With r²SCAN, we obtain for Ho$_4$Ni$_{11}$In$_{20}$ intermetallic in C2/m a states at the Fermi level of 0.38 per eV per atom.